DFT results

Within MACE-MPA-0 (machine-learned potential), monoclinic TaNb₂Al₉ (No. 12) is found to have a cell volume V (24 atoms) of 369.2 Å³.
Within r2SCAN+rVV10, matlockite-type SmOCl is found to have a cell volume V of 105.5 Å³, a number of atoms in the cell of 6 and a volume per atom of 17.58 Å³.
tetragonal CsKIn₂Pb₂ (No. 99) was studied in HISS, where its cell volume V equals 230.0 Å³ and its number of atoms in the cell equals 6.
Within optB88-vdW, tetragonal SrZnPt₂Sn (No. 119) is found to have a cell volume V (Z = 2) of 219.4 Å³ and a volume per atom of 21.94 Å³.
V5Si4O13F2 (P1) was studied in r2SCAN+rVV10, where its cell volume V equals 276.7 Å³, its number of formula units Z equals 1 and its volume per atom equals 11.53 Å³.
Within PET-OMat-S (machine-learned potential), orthorhombic Ag₄Pt₃ (No. 44) is found to have a cell volume V of 233.0 Å³ and a number of atoms in the cell of 14.
Within DFT (r2SCAN), tetragonal W₃Fe₅ (No. 123) is found to have a cell volume V of 104.8 Å³, a number of atoms in the cell of 8 and a volume per atom of 13.09 Å³.
orthorhombic Mn₃Ga₂Al (No. 65) was studied in DFT (r2SCAN), where its cell volume V equals 168.6 Å³, its number of formula units Z equals 2 and its volume per atom equals 14.05 Å³.
InS3 (P1) was studied in r2SCAN+D3(BJ), where its cell volume V (8 atoms) equals 200.8 Å³.
Within PET-OMATPES (a learned potential that was trained on r2SCAN), at its own relaxed structure and not DFT's, Cr2(SO4)3 (R-3) is found to have a cell volume V (hexagonal axes) of 1255 Å³ and a number of formula units Z of 6.
Within hybrid DFT (HSE06), rhombohedral MnZrO₃ (No. 148) is found to have a cell volume V (hexagonal axes) of 368.1 Å³ and a number of atoms in the cell of 30.
Within DFT-PBE, orthorhombic Pb₂MgSe₂Te (No. 71) is found to have a cell volume V of 344.4 Å³, a number of atoms in the cell of 12 and a volume per atom of 28.70 Å³.